Computed values

Task: estimate the r2SCAN+rVV10 result for ZnSeF6 (P63mc).
Answer: net moment 0.00 μB/atom